diboron trioxide-II by DFT-r2SCAN -> unit cell volume 149.0 Å³, number of formula units Z 4
N4 Si1 Zr2 in #227 by DFT-r2SCAN -> cell volume V 660.8 Å³, number of formula units Z 8, volume per atom 11.80 Å³
Ru1 Ta2 W2 in #2 by MS-PBEl -> unit cell volume (Z = 1) 80.11 Å³
Ag1 Cl2 Li1 in #123 by r2SCAN+rVV10 -> unit cell volume (Z = 1) 78.12 Å³, volume per atom 19.53 Å³
Al1 As2 B1 in #160 by r2SCAN+D3(BJ) -> conventional cell volume (hexagonal axes) 431.4 Å³, number of formula units Z 6, volume per atom 17.98 Å³
Co1 Cs2 F5 in #123 by DFT-r2SCAN -> unit cell volume (Z = 1) 171.3 Å³
C4 Cr1 Si2 W1 in #156 by HISS -> conventional cell volume (Z = 1) 89.29 Å³, volume per atom 11.16 Å³
Au1 Ge1 Sc1 in #186 by DFT-r2SCAN -> volume of the unit cell (Z = 2) 111.9 Å³
VP₂ (vanadium diphosphide) in #12 by DFT-PBEsol -> volume of the unit cell (12 atoms) 159.1 Å³
ordered CdSe₀.₅Te₀.₅ in #122 by DFT-r2SCAN -> unit cell volume (16 atoms) 510.4 Å³
Sc6Ge2Te3S in C2/m by DFT-r2SCAN -> conventional cell volume 544.1 Å³, number of formula units Z 2, volume per atom 22.67 Å³
K2 Pt1 S2 in #189 by r2SCAN+rVV10 -> unit cell volume (Z = 3) 369.0 Å³
Hf3 Pd1 Pt1 Zr3 in #146 by HSE12s+SOC -> volume of the unit cell (hexagonal axes) 480.8 Å³, number of atoms in the cell 24
Bi12 Hf1 O24 Os1 Y2 in #148 by DFT-r2SCAN -> cell volume V (hexagonal axes, 120 atoms) 2035 Å³
Nb1 Ta1 V1 W9 in #44 by DFT-HSE06 -> volume of the unit cell (24 atoms) 380.6 Å³
fluorite-type PtSn2 in Fm-3m by MACE-MPA-0 (machine-learned potential) -> cell volume 282.3 Å³, number of atoms in the cell 12
Fe3 Ni1 in #123 by DFT-r2SCAN -> volume of the unit cell 46.28 Å³, number of atoms in the cell 4, volume per atom 11.57 Å³
Ba3PbPo3Te in Pm-3m by r2SCAN+rVV10 -> unit cell volume 343.6 Å³, number of atoms in the cell 8
cubic perovskite EuNbO₃ by DFT-PBE -> volume of the conventional unit cell 66.70 Å³, number of atoms in the cell 5, volume per atom 13.34 Å³
Co2 Ge4 Ni1 Pd1 in #6 by PET-MAD-S 1.6 (machine-learned potential) -> volume of the conventional unit cell 110.3 Å³, number of atoms in the cell 8
Al1 C1 Ti1 Y2 in #123 by SCAN+rVV10 -> unit cell volume (5 atoms) 100.1 Å³
Ag1 Pt1 in #123 by PET-MAD-S 1.6 (machine-learned potential) -> unit cell volume (2 atoms) 32.37 Å³
Co4 Ni3 Pt3 in #156 by EAM (force field) -> unit cell volume (10 atoms) 120.7 Å³
B2 Na2 O7 Y2 in #14 by DFT-r2SCAN -> unit cell volume 594.4 Å³, number of formula units Z 4